{"compound": "Ni₆Sc₃Si₂", "space_group": "#229", "method": "r²SCAN", "rigidity modulus [GPa]": 86.1, "Young's modulus (Y) [GPa]": 216, "ν": 0.26, "ρ_calc [g/cm3]": 6.04, "bulk modulus under hydrostatic loading [GPa]": 149, "A_U": 0.34}
{"compound": "PbCaSSe", "space_group": "#160", "method": "r²SCAN", "remark": "without LO-TO splitting", "maximum zone-center phonon frequency (no LO-TO splitting) [cm^-1]": 217}
{"compound": "chromium pentafluoride (CrF₅)", "space_group": "#62", "method": "r2SCAN+U+rVV10", "Θ_CW [K]": -4.2}
{"compound": "InPt₂Sr₂", "space_group": "#71", "method": "r²SCAN", "bulk modulus B_0 [GPa]": 71}
{"compound": "Ir₂NbYSb₂", "space_group": "#31", "method": "GW (G0W0@r2SCAN)", "calculated minimum direct energy gap [eV]": 1.43, "quasiparticle residue at the top of the valence band": 0.77, "Z(CBM)": 0.75, "calculated fundamental gap including spin–orbit effects [eV]": 0.83, "calculated direct band gap with SOC [eV]": 1.35}
{"compound": "GaCuSr₂", "space_group": "#11", "method": "r²SCAN", "ε″ (interband, 3 eV)": 8.5, "ε″ (interband, 5 eV)": 3.8}
{"compound": "VGaCa₂O₆", "space_group": "#14", "method": "r²SCAN", "electron DOS mass m_de [m₀]": 4.4, "N_C (300 K) [cm^-3]": 2.3e+20, "ΔE to next CB [eV]": 0.00, "hole effective mass m_p* [m₀]": 3.5, "density-of-states mass m_d* for holes [m₀]": 8.0, "valence-band effective DOS at 300 K [cm^-3]": 5.7e+20}
{"compound": "C₁₈H₁₆O₄", "space_group": "#4", "method": "r2SCAN+rVV10", "E above hull [meV per atom]": 195, "cohesive energy per atom [eV/atom]": 5.15, "ρ_calc [g/cm3]": 1.42}
{"compound": "InTa₃C₂", "space_group": "#194", "method": "r²SCAN", "ε″ (interband, 0.5 eV)": 40, "ε″ (interband, 0.75 eV)": 37, "ε″ (interband, 1 eV)": 33, "ε″ (interband, 1.25 eV)": 28, "ε″ (interband, 1.5 eV)": 29, "ε″ (interband, 2 eV)": 27}
{"compound": "Fe13Ga3", "space_group": "Amm2", "system": "at 5 GPa", "method": "TASK", "magnetic moment [μ_B/atom]": 2.18}
{"compound": "Fe₃V", "space_group": "#225", "method": "r2SCAN with spin–orbit coupling", "orbital magnetic moment of vanadium with spins along the a axis [Bohr magnetons]": -0.026}
{"compound": "Cu₂SrRaO₄", "space_group": "#123", "method": "r2SCAN+U", "highest magnetic moment on any atom [Bohr magnetons]": 0.52, "magnetization [T]": 0.00, "energy of the lowest non-ferromagnetic order relative to the ferromagnetic state [meV per magnetic atom]": -109}